[DFT (r2SCAN)] Li2PtH2 (I4/mmm): frequency of the highest optical mode at q = 0 neglecting LO–TO splitting = 2070 cm^-1, lowest optic-mode frequency ω_opt,min = 297 cm^-1, vibrational frequency of hydrogen moving in phase with its own copies = 1188 cm^-1